## (0001) NaLaTe$_2$ surface [No. 166]
r²SCAN+rVV10 results
remark: about 1.2 eV more on a face of like energy
surface ionisation energy I at the semilocal level: 3.89 eV
surface EA (semi-local DFT): 2.13 eV

## (001) K$_4$Na$_{14}$Ba$_9$O$_{18}$ surface [No. 12]
r²SCAN+rVV10 results
surface ionisation energy I at the semilocal level: 1.71 eV
surface EA (semi-local DFT): -1.31 eV

## (010) distrontium germanide surface [No. 62]
r²SCAN+rVV10 results
surface ionisation energy I at the semilocal level: 2.94 eV
surface EA (semi-local DFT): 2.33 eV